DFT results

Cu3AsSe2S2 [C2, #5] was studied in r2SCAN with spin–orbit coupling (remark: The undoped crystal's own electrons and holes change the coefficient by 10 μV/K or more up to 10²¹ per cm³ at 300 K, up to 10²¹ at 600 K and up to 10²¹ at 900 K, and the second set's often at heavier doping and lower temperature too. Those values hang on the overlap, and on giving electrons and holes the same relaxation time. r2SCAN can close a real gap. HSE06 gives these bands a gap of 0.21 eV), where its Seebeck coefficient S (undoped, DOS scattering, 300 K) equals 4 uV/K, its Seebeck coefficient S (undoped, DOS scattering, 600 K) equals 8 uV/K and its Seebeck coefficient S (undoped, DOS scattering, 900 K) equals 11 uV/K.

Within HSE06 with spin–orbit coupling, 1T-PtSe2 is found to have a Seebeck coefficient S (undoped, DOS scattering, 300 K) of -13 uV/K, a Seebeck coefficient S (undoped, DOS scattering, 600 K) of 16 uV/K and a Seebeck coefficient S (undoped, DOS scattering, 900 K) of 34 uV/K.